First-principles data

- Zr5TiZn3 [P63/mcm]: DFT (r2SCAN) resistivity times mean free path along worst axis 71.5 ×10⁻¹⁶ Ω m²
- La(HSO4)3 [P63]: hybrid DFT (HSE06) calculated band gap 7.66 eV
- NaFeI4 [I-4]: r2SCAN+U+rVV10 sizes of spin moments (with spin-orbit coupling, Fe) 3.82 μB
- C8H6Br2N2S [Pca21]: r2SCAN+rVV10 field gradient Vzz (S) 13.9 ×10²¹ V/m², field gradient's asymmetry (S) 0.09, quadrupole coupling size (S) 23.3 MHz, highest NQR line (S) 11.7 MHz
- Rb3PaU2Te6 [C2/m]: r2SCAN+rVV10 net magnetic moment 0.00 μB/atom
- Rb(O2)4 [C2/m]: r2SCAN+rVV10 formation energy -0.38 eV/atom
- V2Pt3Zn [P4/mmm], -0.75% uniaxial strain along [001]: DFT (r2SCAN) volume 14.0 Å³/atom
- Hf3Zr3AlBi2 [P-62m]: DFT (r2SCAN) volume 22.6 Å³/atom
- CeHfNi2 [Amm2]: the RPA on the bulk modulus (on r2SCAN's orbitals) bulk modulus by the RPA 118.4 GPa
- BN [F-43m], nitrogen vacancy adjacent to carbon on the boron site: PBE0 (remark: C_B–v_N can rearrange into a lower defect; at or just beyond a band edge in HSE06) transition level above valence band (+3/+2) 0.26 eV, transition level below conduction band (+3/+2) 6.30 eV
- Ca2Ti7O16 [R-3]: DFT (r2SCAN) highest mode slope 5.0 cm-1/GPa, highest mode Gruneisen parameter 1.28, least Gruneisen parameter of modes from 50 cm-1 0.75, bulk modulus 209 GPa
- Cs6Po2O [P-3m1]: r2SCAN+rVV10 field gradient Vzz (O) 1.59 ×10²¹ V/m², field gradient's asymmetry (O) 0.00, quadrupole coupling size (O) 0.983 MHz, highest NQR line (O) 0.295 MHz